{"formula": "Nb2CrIr9", "sg": "P4/mmm, no. 123", "xc": "DFT (r2SCAN)", "N(EF) including spin-orbit coupling [per eV per atom]": 0.56, "cohesive energy with SOC [eV/atom]": 6.65}
{"formula": "Sr3SnBi3", "sg": "Pnma, no. 62", "xc": "r²SCAN+rVV10", "N(EF) including spin-orbit coupling [per eV per atom]": 0.12}
{"formula": "Pt3RhSe8", "sg": "R-3m, no. 166", "xc": "r²SCAN+rVV10", "N(EF) including spin-orbit coupling [per eV per atom]": 0.31}
{"formula": "RhPtAgIn", "sg": "F-43m", "xc": "DFT (r2SCAN)", "N(EF) including spin-orbit coupling [per eV per atom]": 0.20}
{"formula": "La4CoSnSb", "sg": "Cmcm, no. 63", "xc": "DFT (r2SCAN)", "N(EF) including spin-orbit coupling [per eV per atom]": 0.47}
{"formula": "Y3Pt2Ge3", "sg": "Cmcm, no. 63", "xc": "DFT (r2SCAN)", "N(EF) including spin-orbit coupling [per eV per atom]": 0.24}
{"formula": "K2AgSnBr6", "sg": "I4/m", "xc": "r²SCAN+rVV10", "N(EF) including spin-orbit coupling [per eV per atom]": 0.17}
{"formula": "La3GeI3", "sg": "I4_132, no. 214", "xc": "r²SCAN+rVV10", "N(EF) including spin-orbit coupling [per eV per atom]": 0.41}